First-principles data

Task: estimate the r²SCAN result for Sr2OsN4 in P21/m.
Answer: calculated band gap 2.1 eV

Q: What does r²SCAN+rVV10 give for the 237Np Mössbauer spectrum of Na2Y2NpSe6 in C2/m?
A: The isomer shift against NpAl2 (Np) is -1 mm/s.

Task: estimate the r²SCAN+rVV10 result for Cs3SbCl7 in P4/mbm.
Answer: field gradient Vzz (Sb) -2.66 ×10²¹ V/m², field gradient's asymmetry (Sb) 0.38, quadrupole coupling size (Sb) 34.9 MHz and highest NQR line (Sb) 10.2 MHz

Q: What does GGA-PBEsol give for TiRh4Zn2Mg in P4/mmm (on the lattice of TiRh4Zn2Al)?
A: The density of states within about 0.2 eV of the Fermi level is 0.367 states/eV per atom.